Calculated properties

FeIrGa [Imm2] was studied in r²SCAN, where its μ_0M (r2SCAN) equals 0.98 T.